DFT results

Q: What does DFT-r2SCAN give for W$_{2}$Mn$_{5}$SiB$_{2}$ in P4/mbm?
A: The electronic DOS at the Fermi energy is 0.50 per eV per atom.

Task: estimate the r²SCAN+rVV10 result for TaTe3 in P21/m.
Answer: electronic DOS at the Fermi energy 0.21 per eV per atom

Task: estimate the DFT-r2SCAN result for Ca$_{2}$La$_{3}$Rh$_{2}$ in C2/m.
Answer: electronic DOS at the Fermi energy 0.63 per eV per atom

Task: estimate the r²SCAN+rVV10 result for Ag3TcBr6Cl2 in C2/m.
Answer: electronic DOS at the Fermi energy 0.48 per eV per atom

Q: What does DFT-r2SCAN give for Ti$_{3}$FeNi$_{2}$ in P4/mmm?
A: The electronic DOS at the Fermi energy is 0.80 per eV per atom.

Task: estimate the DFT-r2SCAN result for ScNiC$_{2}$ in P4/nmm.
Answer: electronic DOS at the Fermi energy 0.42 per eV per atom

Task: estimate the DFT-r2SCAN result for HfRhIrZn in F-43m.
Answer: electronic DOS at the Fermi energy 0.11 per eV per atom

Q: What does r²SCAN+rVV10 give for KUTiTe5 in Pmma?
A: The electronic DOS at the Fermi energy is 0.30 per eV per atom.

Task: estimate the DFT-r2SCAN result for MnCoB in Pnma.
Answer: electronic DOS at the Fermi energy 0.48 per eV per atom

Q: What does DFT-r2SCAN give for La$_{11}$Co$_{4}$In$_{9}$ in P2/m?
A: The electronic DOS at the Fermi energy is 0.58 per eV per atom.

Q: What does DFT-r2SCAN give for Ti6InSb in Pm-3?
A: The electronic DOS at the Fermi energy is 0.67 per eV per atom.

Task: estimate the DFT-r2SCAN result for TaRu$_{7}$ in P-6m2.
Answer: electronic DOS at the Fermi energy 1.02 per eV per atom

Q: What does DFT-r2SCAN give for La$_{2}$Pt$_{4}$Ge$_{3}$As in P-4m2?
A: The electronic DOS at the Fermi energy is 0.61 per eV per atom.

Task: estimate the DFT-r2SCAN result for V$_{3}$NiIr$_{2}$ in Cmmm.
Answer: electronic DOS at the Fermi energy 0.85 per eV per atom

Q: What does DFT-r2SCAN give for Ru$_{7}$B$_{3}$ in P6$_{3}$mc?
A: The electronic DOS at the Fermi energy is 0.81 per eV per atom.

Q: What does r²SCAN+U give for BaEu$_{2}$Mn$_{2}$O$_{7}$ in Cmcm?
A: The electronic DOS at the Fermi energy is 0.62 per eV per atom.

Q: What does r²SCAN+rVV10 give for Pd$_{2}$TiTe$_{3}$ in P2$_{1}$/m?
A: The electronic DOS at the Fermi energy is 0.69 per eV per atom.

Task: estimate the r²SCAN+rVV10 result for Ba2As2Se5 in Cc.
Answer: electronic DOS at the Fermi energy 0.23 per eV per atom

Task: estimate the DFT-r2SCAN result for Fe$_{2}$Pd$_{6}$Pt in P2$_{1}$/c.
Answer: electronic DOS at the Fermi energy 0.56 per eV per atom

Q: What does DFT-r2SCAN give for Sc2ZrNi4Ge2Si2 in Immm?
A: The electronic DOS at the Fermi energy is 0.65 per eV per atom.

Task: estimate the DFT-r2SCAN result for CaSc$_{2}$Cu$_{3}$ in P4/mmm.
Answer: electronic DOS at the Fermi energy 0.67 per eV per atom

Task: estimate the r²SCAN+rVV10 result for Tl$_{2}$BiSbSe$_{4}$ in Imma.
Answer: electronic DOS at the Fermi energy 0.006 per eV per atom

Task: estimate the DFT-r2SCAN result for Y$_{2}$CuGa$_{12}$ in P4/nbm.
Answer: electronic DOS at the Fermi energy 0.19 per eV per atom

Q: What does r²SCAN+rVV10 give for AcSbS in P4/nmm?
A: The electronic DOS at the Fermi energy is 0.086 per eV per atom.

Q: What does DFT-r2SCAN give for Ca$_{2}$MgPtAl$_{3}$Ge$_{2}$ in Amm2?
A: The electronic DOS at the Fermi energy is 0.29 per eV per atom.

Task: estimate the DFT-r2SCAN result for Zr$_{5}$Sb$_{3}$P in P6$_{3}$/mcm.
Answer: electronic DOS at the Fermi energy 0.66 per eV per atom

Q: What does DFT-r2SCAN give for Sr$_{2}$LaRh$_{4}$Sb$_{3}$ in P-4m2?
A: The electronic DOS at the Fermi energy is 0.48 per eV per atom.